First-principles data

GaAu₂Ti₃ in #123; r2SCAN meta-GGA; calculated band gap including spin-orbit coupling: 0.00 eV
SnZn₅Ca₂ in #63; r2SCAN meta-GGA; calculated band gap including spin-orbit coupling: 0.00 eV